monoclinic Nb2NiSe2S4 [C2/m, No. 12] / r2SCAN+rVV10 (remark: has imaginary modes; without LO-TO splitting) / top optical phonon: 401 cm-1
orthorhombic ordered Sn0.5Ge0.5Se [Pmn21, No. 31] / r2SCAN+rVV10 / hole mass (along c): 0.22 m_e / hole mass (along a): 0.25 m_e / hole mass (along b): 1.7 m_e